First-principles data

barium cobalt osmium oxide (BaCoOsO6) in P312, at 600 kelvin by r2SCAN+U → frequency at 50% cumulative lattice thermal conductivity for 100 nm grains 62 cm⁻¹, frequency at 90% cumulative lattice thermal conductivity for 100 nm grains 229 cm⁻¹
SiICl2 in C2/m by r2SCAN+rVV10 shifted to the HSE06 gap → E_onset (direct absorption, α = 1/μm) 4.73 eV, computed E_onset − E_g 0.17 eV, linear absorption coefficient (direct transitions, 589 nm) 0.00 per μm, ideal PCE at 0.5 μm absorber thickness (direct transitions only) 0.0 %
K3Mg2VF9 in P-3m1 by r2SCAN+U → E_VBM − E_VBM(opposite spin) 4.88 eV, opposite-spin conduction band edge above the CBM 0.18 eV
Sr-Ca-Au compound Sr2CaAu in Pnma, (110) face, t_film = 9.4 Å by MS-PBEl → vacuum work function 2.54 eV
cubic perovskite strontium ferrate(IV) by r2SCAN+U → average partial charge on strontium by Bader partitioning 1.63 e, average partial charge on iron by Bader partitioning 1.97 e, average partial charge on oxygen by Bader partitioning -1.20 e
PbHgSeTe in P3m1 by HSE06@PBE → computed minimum direct band gap 0.597 eV
calcium indium sulfide (Ca2In2S5) in P-3m1 by r2SCAN+rVV10 → phonon contribution to the Helmholtz free energy (T = 50 K) 36 meV/atom, phonon contribution to the Helmholtz free energy (T = 100 K) 33 meV/atom, phonon contribution to the Helmholtz free energy (T = 200 K) 16 meV/atom, phonon contribution to the Helmholtz free energy (T = 298 K) -11 meV/atom, phonon contribution to the Helmholtz free energy (T = 600 K) -136 meV/atom, phonon contribution to the Helmholtz free energy (T = 1000 K) -361 meV/atom
Y-Ir-Sn compound Y3Ir2Sn4 in C2/m by r2SCAN meta-GGA → stiffness coefficient c11 117 GPa, stiffness coefficient c12 86.7 GPa, stiffness coefficient c13 43.0 GPa, stiffness coefficient c22 166 GPa, stiffness coefficient c23 47.8 GPa, stiffness coefficient c33 187 GPa
Y5PTe5 in C2/m by r2SCAN+rVV10 → plasma energy ħω_p 3.22 eV, rms Fermi velocity ⟨v_F²⟩^(1/2) 5.93 ×10⁵ m/s, figure of merit ρ_0λ 29.0 ×10⁻¹⁶ Ω m², minimum plasma frequency 2.80 eV, ω_p,max 3.65 eV, resistivity–mean free path product along the best axis 24.5 ×10⁻¹⁶ Ω m²
cubic perovskite potassium nickel trifluoride by vdW-DF-cx → lattice constant a 3.998 Å [lab value: a = 4.01 Å (cubic, single crystal, 275 K, X-ray Bond technique)]
Os-Ga compound OsGa3 in P4_2/mnm by r2SCAN meta-GGA → lattice constant a 6.483 Å, c-axis length 6.787 Å, crystal density 9.298 g/cc, average nearest-neighbor distance 2.454 Å, minimum first-shell coordination distance d_min of Os 2.433 Å, maximum distance from Os to its first-shell neighbors 2.954 Å
AgCuCdGeSe3S in P1 by r2SCAN+rVV10 → enthalpy of mixing ΔH_mix from the I-4 end members AgCuCdGeSe4 and AgCuCdGeS4 1.565 meV/atom
tungsten cobalt nickel silicide (WCoNi2Si5) in Imm2 by PET-OMat-S (machine-learned potential) (remark: without LO-TO splitting) → highest-frequency Γ mode without LO–TO splitting 377 cm⁻¹
Na-Ba-Hg-Bi compound NaBaHgBi in F-43m by B3LYP → computed band gap 1.51 eV
Sn7GeO16 in Immm by r2SCAN meta-GGA → heat capacity per unit mass at 300 K 0.382 kJ/(kg K)
rubidium uranium chloride (RbUCl6) in R-3m by HSE06 hybrid DFT → max. abs. magnetic moment per U atom (within atomic spheres) 1.06 μB